DFT results

With r²SCAN, we obtain for the magnesium scandium vanadium oxide MgScVO4 [P4122] a unit cell volume (28 atoms) of 314.2 Å³ and a volume per atom of 11.22 Å³.
With GGA-PBE, we obtain for BaCoF4 [Cmc21] a conventional cell volume of 373.0 Å³, a number of formula units Z of 4 and a volume per atom of 15.54 Å³.
Calculations on the potassium indium bismuth bromide K2InBiBr6 [R3] with r²SCAN yield a unit cell volume (hexagonal axes) of 1171 Å³ and a number of formula units Z of 3.
Calculations on the copper gallium nitride Cu3GaN [Pm-3m] with PET-OMAD-S (machine-learned potential) yield a unit cell volume (Z = 1) of 60.14 Å³ and a volume per atom of 12.03 Å³.
With GGA-PBEsol, we obtain for BVO [C2] a unit-cell volume (12 atoms) of 180.3 Å³.
Calculations on lead fluoroiodide [P4/nmm] with r2SCAN+rVV10 yield a unit cell volume (Z = 2) of 157.8 Å³ and a volume per atom of 26.30 Å³.
Calculations on the holmium iron boride Ho3FeB7 [Cmcm] with r²SCAN yield a unit cell volume of 489.7 Å³, a number of formula units Z of 4 and a volume per atom of 11.13 Å³.
Calculations on In2AsSb [Pmc21] with PET-OMat-S (machine-learned potential) yield a cell volume of 264.2 Å³, a number of formula units Z of 2 and a volume per atom of 33.03 Å³.
With GFN1-xTB (tight binding), we obtain for Ge3C [P3m1] a unit cell volume (Z = 2) of 147.1 Å³ and a volume per atom of 18.39 Å³.
With GGA-PBEsol, we obtain for Cu5Fe intermetallic [Cmmm] (remark: doubtful: two programs disagree under PBEsol) a unit cell volume (Z = 2) of 136.7 Å³.
Calculations on the sodium potassium thallium bromide NaKTl2Br4 [Cmmm] with r²SCAN yield a volume of the unit cell (16 atoms) of 555.3 Å³.
Calculations on cesium lead bromide [R-3c] with GGA-PBEsol yield a unit cell volume (hexagonal axes, Z = 6) of 1183 Å³.
Calculations on hcp gold with GGA-PBEsol yield a unit-cell volume (2 atoms) of 34.07 Å³.
With GGA-PBE, we obtain for Ti2CoCu intermetallic [P4/nmm] a volume of the unit cell (8 atoms) of 111.9 Å³.
With PET-OMAD-S (machine-learned potential), we obtain for the zirconium titanium silicide ZrTiSi2 [Pmn21] a unit cell volume of 127.2 Å³, a number of formula units Z of 2 and a volume per atom of 15.90 Å³.
With vdW-DF, we obtain for the lead cadmium telluride Pb3CdTe4 [P4/mmm] a conventional cell volume (Z = 1) of 293.4 Å³.